First-principles data

We ran PBEsol on Cd3SiGe2N6 (space group C2/m) and found that its unit cell volume is 255.4 Å³, its number of formula units Z is 2 and its volume per atom is 10.64 Å³.
When BiGe₂Sb₃Te₈ (space group Pm) is calculated with r²SCAN+rVV10, the unit cell volume (Z = 1) is 430.1 Å³.
When InS (space group P6̄m2) is calculated with PBE+D3(BJ), the unit cell volume (8 atoms) is 207.6 Å³.
We ran LDA on CdKSb (space group P4/nmm) and found that its unit cell volume (Z = 2) is 176.9 Å³.
When CsNiO (space group Cmcm) is calculated with r²SCAN, the unit cell volume (Z = 4) is 301.8 Å³.
We ran SevenNet-0 (machine-learned potential) on MoN₂Nb (space group R3̄m) (remark: doubtful: it relaxed to a cell whose proportions differ from the given one's by over 8%) and found that its unit cell volume (hexagonal axes, Z = 3) is 126.0 Å³ and its volume per atom is 10.50 Å³.
When HfMo₂Ti (space group P4/mmm) is calculated with OFR2, the unit cell volume is 66.69 Å³, the number of atoms in the cell is 4 and the volume per atom is 16.67 Å³.
We ran r²SCAN on Se₅Tb₂Zr (space group Pnma) and found that its unit cell volume is 751.4 Å³ and its number of atoms in the cell is 32.
We ran MACE-MPA-0 (machine-learned potential) on Fe₂Ni₂Pd₃Rh (space group Pmmm) and found that its unit cell volume is 108.4 Å³ and its number of formula units Z is 1.
When CoPd2AuIn2 (space group P-4m2) is calculated with MACE-MPA-0 (machine-learned potential), the unit cell volume is 107.2 Å³, the number of atoms in the cell is 6 and the volume per atom is 17.87 Å³.
When EuGe2-type CaSi2 (space group P-3m1) is calculated with PET-OMat-S (machine-learned potential), the unit cell volume is 64.26 Å³ and the number of formula units Z is 1.
When Hf₄S₃Se₃Te₂ (space group P3m1) is calculated with rVV10, the unit cell volume is 314.6 Å³, the number of atoms in the cell is 12 and the volume per atom is 26.21 Å³.
We ran PBE on B₄Co₂Ta₂W (space group C2/m) and found that its unit cell volume is 368.3 Å³ and its number of atoms in the cell is 36.
When fluorite-type SnO2 (space group Fm-3m) is calculated with AM05+SOC, the unit cell volume is 130.9 Å³ and the number of atoms in the cell is 12.
When Ni₇P₄Pr₂ (space group Pmn2₁) is calculated with PBE, the unit cell volume (26 atoms) is 365.8 Å³.
When Cl₄In₂RbTl (space group P2/m) is calculated with optB88-vdW, the unit cell volume is 270.2 Å³ and the number of atoms in the cell is 8.